First-principles data

crystal  space group  system  method  difference between the smallest direct and fundamental band gaps with PBEsol-1/2 applied to O 2p [eV]
PbAl₂O(BO₃)₂  R32, No. 155  shells: O 2p  PBEsol-1/2 on O 2p  0.09